Simulation summary

amorphous Ga19Ge14Te67 | r²SCAN+rVV10 (remark: a learned potential made the glass) | vibrational entropy at 300 K 5.52 k_B per atom | zero-point energy 21.0 meV/atom
AgTa2F12 in P-1 | r²SCAN+rVV10 | vibrational entropy (50 K) 60 J/(mol K) | vibrational entropy (100 K) 150 J/(mol K) | vibrational entropy (200 K) 303 J/(mol K) | vibrational entropy (298 K) 417 J/(mol K) | vibrational entropy (600 K) 651 J/(mol K) | vibrational entropy (1000 K) 836 J/(mol K)
Sn7C in P-43m | r2SCAN | heat capacity at constant pressure at 300 K 189.12 J/(mol K) | entropy at 298.15 K 318.48 J/(mol K)
SnTi4C2Te in P-6m2 | r2SCAN | energy above hull 82 meV/atom | cohesive energy 5.73 eV/atom | states at Fermi level 0.47 per eV per atom | unenhanced Sommerfeld coefficient 8.80 mJ/(mol K²) | density 6.37 g/cm³ | formation energy with spin-orbit coupling -0.791 eV/atom
Zr4TiZn7 in P-1 | r2SCAN | energy above hull 106 meV/atom | cohesive energy 3.38 eV/atom | states at Fermi level 0.56 per eV per atom | unenhanced Sommerfeld coefficient 15.8 mJ/(mol K²) | density 6.91 g/cm³
Al3Ni12V in P4/mmm | r2SCAN | energy above hull 1 meV/atom | cohesive energy 4.84 eV/atom | states at Fermi level 0.52 per eV per atom | unenhanced Sommerfeld coefficient 19.5 mJ/(mol K²) | density 7.95 g/cm³
PdS2 in C2/m | r²SCAN+rVV10 | isochoric heat capacity (50 K) 16.2 J/(mol K) | isochoric heat capacity (100 K) 35.7 J/(mol K) | isochoric heat capacity (200 K) 58.2 J/(mol K) | isochoric heat capacity (298 K) 66.3 J/(mol K) | isochoric heat capacity (600 K) 72.6 J/(mol K) | isochoric heat capacity (1000 K) 74.1 J/(mol K) [experiment: PdS2 (Pbca): heat capacity = 15.748 cal/(mol K) (298 K)]
CuPt4Sb3 in P63/mmc | PET-MAD, harmonic, on a structure that the potential relaxed and DFT didn't | ratio of the lowest phonon gap's upper edge to its lower (1 if there is no gap) by a learned potential 1 | zero-point energy by a learned potential 21.7 meV per atom | vibrational entropy at 298 K by a learned potential 336.0 J/(mol K)
InSr2 in Cmcm | r2SCAN | energy above hull 87 meV/atom | cohesive energy 2.34 eV/atom | states at Fermi level 0.54 per eV per atom | unenhanced Sommerfeld coefficient 3.81 mJ/(mol K²) | density 3.98 g/cm³
In4Au3Sr in P4/mmm | r2SCAN | energy above hull 0.0 meV/atom | cohesive energy 3.23 eV/atom | states at Fermi level 0.37 per eV per atom | unenhanced Sommerfeld coefficient 7.04 mJ/(mol K²) | density 9.68 g/cm³ | formation energy with spin-orbit coupling -0.534 eV/atom
AlMgYLa in F-43m | r2SCAN | energy above hull 15 meV/atom | cohesive energy 3.63 eV/atom | states at Fermi level 0.60 per eV per atom | unenhanced Sommerfeld coefficient 5.68 mJ/(mol K²) | density 4.28 g/cm³
B5N4As in I-4 | r2SCAN | entropy at 298.15 K 59.33 J/(mol K)
NiPdCaP2 in I-4m2, uniaxially strained by +2.4% along [001] | PBEsol+DMFT | electronic heat capacity coefficient γ 6.345 mJ/(mol K²)
Zn2Cr4CN in P-3m1 | r2SCAN | energy above hull 92 meV/atom | cohesive energy 3.83 eV/atom | states at Fermi level 0.48 per eV per atom | unenhanced Sommerfeld coefficient 8.96 mJ/(mol K²) | density 6.58 g/cm³
Zn3Ni8La3 in Immm | r2SCAN | energy above hull 60 meV/atom | cohesive energy 4.09 eV/atom | states at Fermi level 0.61 per eV per atom | unenhanced Sommerfeld coefficient 20.3 mJ/(mol K²) | density 7.72 g/cm³
Rh6YLaB4 in Pmmm | r2SCAN | energy above hull 20 meV/atom | cohesive energy 6.20 eV/atom | states at Fermi level 0.41 per eV per atom | unenhanced Sommerfeld coefficient 11.5 mJ/(mol K²) | density 9.20 g/cm³
RhSc6Te2 in P-62m | r2SCAN | energy above hull 0.0 meV/atom | cohesive energy 4.66 eV/atom | states at Fermi level 0.91 per eV per atom | unenhanced Sommerfeld coefficient 19.35 mJ/(mol K²) | density 5.26 g/cm³ | formation energy with spin-orbit coupling -0.862 eV/atom
Co5NbTi4 in P4/mmm, (100) plane strained biaxially by -0.8% | PBEsol+DMFT | electronic heat capacity coefficient γ 48.15 mJ/(mol K²)
Sn2CaSrO6 in Pmn21 | r2SCAN | vibrational entropy (50 K) 11 J/(mol K) | vibrational entropy (100 K) 50 J/(mol K) | vibrational entropy (200 K) 136 J/(mol K) | vibrational entropy (298 K) 209 J/(mol K) | vibrational entropy (600 K) 363 J/(mol K) | vibrational entropy (1000 K) 485 J/(mol K)
GaCo8Y3 in R3m | r2SCAN | energy above hull 114 meV/atom | cohesive energy 4.52 eV/atom | states at Fermi level 0.92 per eV per atom | unenhanced Sommerfeld coefficient 25.9 mJ/(mol K²) | density 7.55 g/cm³
InScY in P63/mmc | r2SCAN | energy above hull 18 meV/atom | cohesive energy 4.00 eV/atom | states at Fermi level 0.93 per eV per atom | unenhanced Sommerfeld coefficient 6.57 mJ/(mol K²) | density 5.34 g/cm³
vanadium(V) oxide (V2O5) in P4/n | r²SCAN+rVV10, harmonic | ratio of the lowest phonon gap's upper edge to its lower (1 if there is no gap) by r2SCAN 1.2 | zero-point energy by r2SCAN 76.9 meV per atom | vibrational entropy at 298 K by r2SCAN 130.2 J/(mol K) [experiment: V2O5 (orthorhombic, Pmmn): standard entropy = 131 J/(mol K) (298 K)]
YbNiGa2 in Cmcm | r2SCAN | cohesive energy 3.69 eV/atom | states at Fermi level 0.90 per eV per atom | unenhanced Sommerfeld coefficient 8.52 mJ/(mol K²) | density 8.99 g/cm³ | formation energy with spin-orbit coupling -0.617 eV/atom
MgNi2Te3 in P6322 | PBEsol+DMFT | electronic heat capacity coefficient γ 10.794 mJ/(mol K²)
rutile magnesium fluoride (MgF2) in P42/mnm | r2SCAN | isochoric heat capacity (50 K) 5.1 J/(mol K) | isochoric heat capacity (100 K) 21.6 J/(mol K) | isochoric heat capacity (200 K) 48.0 J/(mol K) | isochoric heat capacity (298 K) 60.0 J/(mol K) | isochoric heat capacity (600 K) 70.5 J/(mol K) | isochoric heat capacity (1000 K) 73.2 J/(mol K) [experiment: heat capacity = 61.6 J/(mol K) (298 K)]
EuCo2As2O8 in R-3 | r²SCAN+U | energy above hull 62 meV/atom | states at Fermi level 0.12 per eV per atom | unenhanced Sommerfeld coefficient 3.6 mJ/(mol K²) | density 5.75 g/cm³
Au3V4Nb2C3 in C2/c | r2SCAN | energy above hull 16 meV/atom | cohesive energy 5.84 eV/atom | states at Fermi level 0.71 per eV per atom | unenhanced Sommerfeld coefficient 20.2 mJ/(mol K²) | density 10.63 g/cm³ | formation energy with spin-orbit coupling -0.464 eV/atom
CrInZn2S5 in P3m1 | PET-OMat, harmonic, at constant volume, on a structure that the potential relaxed and DFT didn't | harmonic heat capacity at 298 K by a learned potential 204.3 J/(mol K)
CoScSi in P4/nmm | PBEsol+DMFT | electronic heat capacity coefficient γ 5.328 mJ/(mol K²)
Zn2HfGe in P4/mmm | r2SCAN | energy above hull 37 meV/atom | cohesive energy 3.61 eV/atom | states at Fermi level 0.34 per eV per atom | unenhanced Sommerfeld coefficient 3.20 mJ/(mol K²) | density 9.87 g/cm³ | formation energy with spin-orbit coupling -0.309 eV/atom
Au2NpSi2 in I4/mmm | r2SCAN | energy above hull 0.0 meV/atom | cohesive energy 4.63 eV/atom | states at Fermi level 0.26 per eV per atom | unenhanced Sommerfeld coefficient 3.00 mJ/(mol K²) | density 12.13 g/cm³ | formation energy with spin-orbit coupling -0.517 eV/atom
PdZr6C4 in Cmcm | r2SCAN | energy above hull 3 meV/atom | cohesive energy 7.15 eV/atom | states at Fermi level 0.32 per eV per atom | unenhanced Sommerfeld coefficient 8.4 mJ/(mol K²) | density 6.97 g/cm³